First-principles data

GaRhSe$_3$ (Pnma), at a temperature of 600 K by r²SCAN+rVV10 → median speed of the phonons responsible for heat conduction along the easiest heat-flow direction 1.8 km/s, median τ of heat-carrying phonons along the κ$_{max}$ direction 13 ps
SbB$_3$O$_6$ (C2), at a temperature of 600 K by r2SCAN meta-GGA → median speed of the phonons responsible for heat conduction along the easiest heat-flow direction 3.3 km/s